r2SCAN+rVV10 predicts that monoclinic I2NpTe2 [#12] has an E_coh of 3.48 eV atom⁻¹, a ρ of 6.17 g/cc and a DFT+SOC formation energy of -0.870 eV atom⁻¹.
r2SCAN gives tetragonal intermetallic Sr2Ca2Zn [#139] an E_coh of 1.91 eV atom⁻¹ and a ρ of 2.67 g/cc.
r2SCAN gives monoclinic LiO12P4Yb [#15] an E_coh of 5.44 eV atom⁻¹, a ρ of 3.78 g/cc and a DFT+SOC formation energy of -2.597 eV atom⁻¹.
r2SCAN gives Tl3Rh2NpSe6 [C2/m] an E_coh of 3.81 eV atom⁻¹, a ρ of 8.54 g/cc and a DFT+SOC formation energy of -0.728 eV atom⁻¹.